First-principles data

Within r2SCAN+rVV10, TlAs4O6I [P6/mmm] is found to have a number of 6s electrons per thallium atom in filled states of 2.0, a normalized first moment of the occupied Tl 6s projected density of states about the VBM of -3.29 eV, a number of 6p electrons per thallium atom in filled states of 0.5, a normalized first moment of the occupied Tl 6p projected density of states about the VBM of -3.37 eV, a number of 4s electrons per arsenic atom in filled states of 1.4 and a normalized first moment of the occupied As 4s projected density of states about the VBM of -7.99 eV.